According to HSE06, ordered InP0.2As0.8 [I-4m2, no. 119] (-1.2% (001) biaxial strain) (remark: doubtful: the k-mesh, or the interpolation on it, may be too coarse) has a calculated lowest direct band-gap energy E_dir of 0.610 eV. At the GFN1-xTB (tight binding) level, ordered Ge0.5Si0.5C [P-4m2, no. 115] (-1.2% (001) biaxial strain) shows a calculated lowest direct band-gap energy E_dir of 3.224 eV. At the TASK level, ordered Hf0.5Zr0.5S0.75Se1.25 [P3m1, no. 156] (+3% (0001) biaxial strain) shows a calculated lowest direct band-gap energy E_dir of 1.791 eV. According to HISS, Y2S3 [Fddd, no. 70] has a calculated lowest direct band-gap energy E_dir of 3.176 eV. When Y2S3 (monoclinic, P21/m) is measured, the band gap is 2.58 eV. At the HSE06 level, Ag2ZnSiO4 [Pc, no. 7] (-0.5% uniaxial deformation along [001]) shows a calculated lowest direct band-gap energy E_dir of 2.296 eV, an energy relative to the unstrained structure of 0.068 meV per atom and a uniaxial stress (tension positive) of -0.336 GPa. According to sX-LDA, Zn3Se2Te [P3m1, no. 156] has a calculated lowest direct band-gap energy E_dir of 1.321 eV and a hole conductivity effective mass (directional harmonic mean) of 0.299 mₑ. According to r2SCAN, ordered Sn0.5Si0.5O2 [I-4, no. 82] (under 5 GPa) has a calculated lowest direct band-gap energy E_dir of 4.062 eV. At the r2SCAN level, half-Heusler ScPdSb [F-43m, no. 216] shows a calculated lowest direct band-gap energy E_dir of 1.238 eV.